DFT results

Compound	Space group	Method	Remark	Enthalpy of mixing ΔH_mix from the F-43m end members BeSe and BeS [meV atom⁻¹]
Be2SeS	#115	PBEsol+D3(BJ)	doubtful: it includes the strain energy of another functional's geometry	12.15
Be8SeS7	#216	LDA	doubtful: it includes the strain energy of another functional's geometry	6.548